DFT results

## Li2CuBrCl2 [Cmc21]
DFT-r2SCAN results
distance to the next valence band: 0.00 eV

## KLa(CO$_{3}$)$_{2}$ [#15]
DFT-r2SCAN results
distance to the next valence band: 0.23 eV

## SrTa$_{2}$O$_{3}$(PO$_{4}$)$_{2}$ [#166]
DFT-r2SCAN results
distance to the next valence band: 0.00 eV

## KBaHgBi [#216]
r²SCAN+rVV10 results
distance to the next valence band: 0.50 eV

## ScPaTiO6 [P-31c]
DFT-r2SCAN results
distance to the next valence band: 0.32 eV

## CsAlBP2O8(OH) [P21/c]
DFT-r2SCAN results
distance to the next valence band: 0.00 eV

## Rb2HfGe3O9 [P63/m]
DFT-r2SCAN results
distance to the next valence band: 0.00 eV

## Li2LaAtO6 [R-3]
DFT-r2SCAN results
distance to the next valence band: 0.00 eV

## BaSr$_{2}$Te$_{3}$ [#164]
r²SCAN+rVV10 results
distance to the next valence band: 0.00 eV

## CsRbAu$_{2}$O$_{2}$ [#38]
r²SCAN+rVV10 results
distance to the next valence band: 0.05 eV

## Ba$_{3}$SrCa$_{2}$S$_{6}$ [#12]
r²SCAN+rVV10 results
distance to the next valence band: 0.00 eV

## C$_{10}$H$_{9}$AuBrNS [#2]
r²SCAN+rVV10 results
distance to the next valence band: 0.12 eV

## Ca$_{9}$B$_{2}$C$_{4}$Cl$_{8}$ [#63]
DFT-r2SCAN results
distance to the next valence band: 0.00 eV

## KErO$_{2}$ [#166]
DFT-r2SCAN results
distance to the next valence band: 0.00 eV

## cubic silver(I) oxide
DFT-r2SCAN results
distance to the next valence band: 0.00 eV

## Li3AuO2 [P42/mnm]
DFT-r2SCAN results
distance to the next valence band: 0.00 eV

## NaCd$_{2}$InTe$_{4}$ [#121]
r²SCAN+rVV10 results
distance to the next valence band: 0.05 eV

## LaHoS$_{3}$ [#11]
DFT-r2SCAN results
distance to the next valence band: 0.07 eV

## BiNbF10 [P-1]
r²SCAN+rVV10 results
distance to the next valence band: 0.03 eV

## V$_{2}$Mo$_{2}$O$_{11}$ [#166]
r²SCAN+rVV10 results
distance to the next valence band: 0.02 eV

## Cs$_{4}$Hg$_{3}$F$_{10}$ [#139]
DFT-r2SCAN results
distance to the next valence band: 0.00 eV